DFT results

| Crystal | Symmetry | System | Method | Remark | Result |
|---|---|---|---|---|---|
| ordered MgGe0.5Si0.5O3 | Cc, no. 9 | under uniaxial strain of +3.6% in the [010] direction, other dimensions fixed | r²SCAN | doubtful | strain energy 5.975 meV/atom |
| Cu | Fm-3m | +1% uniaxial strain along [111] | PET-OMat-S (machine-learned potential) | - | strain energy 0.711 meV/atom; applied uniaxial stress (σ > 0 for tension) 1.915 GPa |
| NaInSe2 | R-3m | +3.6% biaxial strain in the (0001) plane, other dimensions held | GGA-PBEsol | - | strain energy 19.05 meV/atom; average in-plane normal stress (+ tensile, − compressive) 3.598 GPa |
| zincblende GaAs | - | (110) plane strained biaxially by -1.2% | bond-order (force field) | - | strain energy 3.060 meV/atom; average in-plane normal stress (+ tensile, − compressive) -1.815 GPa |
| alpha-CoNaO2 | - | biaxially strained by +1% in the (0001) plane, cell otherwise fixed | LDA | - | strain energy 2.562 meV/atom; average in-plane normal stress (+ tensile, − compressive) 4.517 GPa |
| TiCd | P4/nmm | +2% biaxial strain in the (001) plane | vdW-DF-C09 | doubtful | strain energy 6.416 meV/atom |
| Zn3SiO5 | P4/nmm, no. 129 | (001) plane strained biaxially by -1% | PET-OMAD-S (machine-learned potential) | - | strain energy 1.382 meV/atom; average in-plane normal stress (+ tensile, − compressive) -2.135 GPa |
| GaBNP | P3m1, no. 156 | (0001) plane strained biaxially by +3.6% | TPSS | - | strain energy 34.95 meV/atom; average in-plane normal stress (+ tensile, − compressive) 12.48 GPa |
| S | P3121, no. 152 | biaxially strained by +2.25% in the (0001) plane, cell otherwise fixed | revPBE+D3 | - | strain energy 1.802 meV/atom; average in-plane normal stress (+ tensile, − compressive) 0.462 GPa |
| sphalerite-type CdTe | - | under uniaxial strain of +3% in the [001] direction, other dimensions fixed | Stillinger-Weber (force field) | - | strain energy 4.192 meV/atom; applied uniaxial stress (σ > 0 for tension) 1.284 GPa |
| ordered TiTe1.5S0.5 | - | two-dimensional structure, both in-plane lattice constants changed by -1.5% | PET-OMat-S (machine-learned potential) | - | strain energy 3.803 meV/atom; mean in-plane 2D stress (positive = tensile) -1.076 N/m |
| AlBP2 | R3m, no. 160 | +1.6% strain applied along the [0001] axis | optB88-vdW | - | strain energy 3.150 meV/atom; applied uniaxial stress (σ > 0 for tension) 3.765 GPa |
| TaVC2 | R-3m, no. 166 | (0001) plane strained biaxially by -0.5% | PET-MAD-S 1.6 (machine-learned potential) | - | strain energy 0.726 meV/atom; average in-plane normal stress (+ tensile, − compressive) -2.277 GPa |
| ordered Mg0.5Zn0.5O | P-6m2, no. 187 | (0001) plane strained biaxially by +2% | PET-MAD-S 1.6 (machine-learned potential) | - | strain energy 6.434 meV/atom; average in-plane normal stress (+ tensile, − compressive) 4.367 GPa |
| stishovite (SiO2) | P42/mnm, no. 136 | +2% strain applied along the [100] axis | non-SCC DFTB (tight binding) | - | strain energy 3.119 meV/atom; applied uniaxial stress (σ > 0 for tension) 6.962 GPa |
| ordered Mg0.5Zn0.5S0.5Se0.5 | P3m1, no. 156 | (0001) plane strained biaxially by -0.5% | LDA | - | strain energy 0.424 meV/atom; average in-plane normal stress (+ tensile, − compressive) -0.578 GPa |